DFT results

compound & symmetry & case & theory & remark & result \\
\hline
orthorhombic La4IrTe3 & No. 65 & - & r2SCAN+rVV10 & - & ρλ along the worst axis 37.0 ×10⁻¹⁶ Ω m² \\
AcPd3Au2 & P6/mmm & - & DFT (r2SCAN) & - & 5d orbital population per Au atom (occupied states) 9.6; centre of gravity of the occupied Au 5d states with respect to the Fermi energy -4.65 eV \\
tetragonal BaZnAg3 & No. 107 & - & PET-OMat-S (machine-learned potential) & - & average volume per atom 24.9 Å^3/atom \\
monoclinic TiTe3 & No. 11 & - & hybrid DFT (HSE06) & - & calculated Eg 0.00 eV \\
alpha-quartz SiO2 & - & Hf substitutional on Si complexed with an As substitutional on Si & DFT (r2SCAN) & As_Si–Hf_Si(-1) has rearranged away from the named sites; the host may rearrange around As_Si–Hf_Si(-1) & association energy for (As(Si)-Hf(Si))′ formed from As(Si)′ + Hf(Si)× (positive = bound) 1.14 eV \\
YbMgGe & Pnma & (001) surface & DFT (r2SCAN) & - & WF 3.79 eV \\
orthorhombic Ti2AlB2 & No. 65 & - & DFT (r2SCAN) & - & absorption cross section per unit volume of a small sphere in water from 400 to 700 nm 12 μm²/μm³; absorption cross section per unit volume of a small sphere in water from 700 to 1350 nm 5.3 μm²/μm³ \\
orthorhombic VRhAs & No. 62 & - & DFT (r2SCAN) & - & one-dimensional rms displacement of V atoms at 0 K 0.043 Å; one-dimensional rms displacement of Rh atoms at 0 K 0.033 Å; one-dimensional rms displacement of As atoms at 0 K 0.035 Å \\
Ru-1212 (Sr2GdCu2RuO8) & No. 123 & - & r2SCAN+U & - & E above hull 28 meV per atom; volumetric mass density 6.68 g/cm3 \\
tetragonal Sr5OS4 & No. 79 & hole-type charge carriers & HSE06 + SOC & - & 600 K Seebeck coefficient when doped to 1e+18 carriers per cubic centimeter 675 μV/K; 600 K Seebeck coefficient when doped to 1e+19 carriers per cubic centimeter 478 μV/K; 600 K Seebeck coefficient when doped to 1e+20 carriers per cubic centimeter 288 μV/K; 600 K Seebeck coefficient when doped to 1e+21 carriers per cubic centimeter 134 μV/K \\
monoclinic CH8BeF4LiNO & No. 14 & - & r2SCAN+rVV10 & - & ratio of bulk to shear moduli (K/G) 2.04; longitudinal wave velocity 4.56 km/s; shear-wave speed cs 2.48 km/s; mean sound velocity vm 2.77 km/s; Debye temperature 408 K; minimum lattice thermal conductivity 1.3 W/(m K) \\
tetragonal BaBiSe2F & No. 129 & Se-site vacancy, 2c site at fractional coordinates (0.25, 0.25, 0.8), growth optimized for forming this defect & r2SCAN+rVV10 with HSE06 band edges & further charges may be stable; By its imaginary polar vibration the perfect crystal would distort at 0 K, and these numbers are for the undistorted form & formation energy ΔEf with the Fermi level at the center of the bandgap -0.71 eV \\
orthorhombic CsBeVO4 & No. 62 & - & DFT (r2SCAN) & - & nearest-neighbour Be–O distance 1.62 Å; nearest-neighbour V–O distance 1.68 Å; nearest-neighbour Cs–O distance 3.15 Å \\
tetragonal Rh5Ir & No. 123 & Ir-193 Moessbauer spectrometry & DFT (r2SCAN) & - & Ir isomer shift relative to Ir metal 0.55 mm/s \\
cubic Sr3WO6 & No. 225 & at the lattice parameters of Ba3WO6 & HSE06@PBE & - & calculated Eg 4.35 eV \\
orthorhombic TaVMo6 & No. 65 & - & DFT (r2SCAN) & - & free-carrier plasma frequency 6.77 eV; √⟨v_F²⟩ 7.90 ×10⁵ m/s; ρ0λ product 9.00 ×10⁻¹⁶ Ω m²; ħω_p,min 6.59 eV; highest plasma frequency ωp in any direction 6.96 eV; resistivity–mean free path product along the best axis 8.76 ×10⁻¹⁶ Ω m² \\
Pnma LaFeO3(110) with a P212121 BaGeO3(001) overlayer & - & - & r2SCAN+rVV10 & - & work of separation W_sep 1.00 J m-2; d_min (film–substrate) 2.44 Å; interface dipole (ID) -0.335 eV \\
Ta2VRu3 & Cmmm & - & DFT (r2SCAN) & - & V spin moment magnitude (with SOC) 0.48 μB \\
trigonal Sc3P2Se & No. 164 & - & DFT (r2SCAN) & - & free-carrier plasma frequency 3.72 eV; √⟨v_F²⟩ 6.59 ×10⁵ m/s; ρ0λ product 23.8 ×10⁻¹⁶ Ω m²; ħω_p,min 2.44 eV; highest plasma frequency ωp in any direction 4.22 eV; resistivity–mean free path product along the best axis 18.7 ×10⁻¹⁶ Ω m² \\
cubic ordered Mg0.75Zn0.25S & No. 215 & Al substitutional on Mg, in the growth limit that most favours this defect & r2SCAN with HSE06 band edges & - & formation energy ΔEf with the Fermi level at the center of the bandgap -0.62 eV \\
BiSbS4 & P1 & P1 order with 60% unlike pairs & GW (G0W0 from PBE) & - & calculated Eg 1.48 eV \\
triclinic Sr2Zn(SeO3)3 & No. 2 & - & DFT (r2SCAN) & - & average volume per atom 15.1 Å^3/atom \\
triclinic CuAm2(SO4)2(TeO3)2 & No. 2 & - & r2SCAN shifted to the HSE06 gap & - & photon energy hν at the 1 per micron onset of direct absorption 3.43 eV; calculated offset of the absorption onset above the band gap 0.03 eV; α_dir(589 nm) 0.00 per μm; theoretical maximum power conversion efficiency of a 0.5 μm thick solar cell from direct absorption 1.5 % \\
tetragonal YTiNi2 & No. 123 & - & DFT (r2SCAN) & - & unscreened intraband plasma energy 4.46 eV; lowest principal unscreened plasma frequency 2.93 eV; lowest plasmon energy 14.14 eV; plasmonic quality factor −ε1/ε2 at 633 nm 0.01; percentage of solar radiation absorbed by an opaque slab 43 %; light transmittance τv of a 10 nm layer 29 % \\